DFT results

1. Ba3OS2 (#164), +1.6% [1-100] uniaxial strain: B1WC computed band gap 3.01 eV
2. Ta3W3Ti2 (#71), at 16 GPa: r2SCAN maximum distance from Ti to its first-shell neighbors 3.215 Å, (V − V_0)/V_0 -6.579 %
3. Al6(C3H8N6)F20·2H2O (#1), gap: HSE06, wavelength: 200, thickness: 500: r²SCAN+rVV10 computed E_P at the smallest direct gap 0.02 eV
4. Al2TeS2 (#109), conduction electrons: HSE06 with spin–orbit coupling thermopower S with 1e+18 carriers/cm³ at room temperature -431 uV/K, thermopower S with 1e+19 carriers/cm³ at room temperature -249 uV/K, thermopower S with 1e+20 carriers/cm³ at room temperature -156 uV/K, thermopower S with 1e+21 carriers/cm³ at room temperature -63 uV/K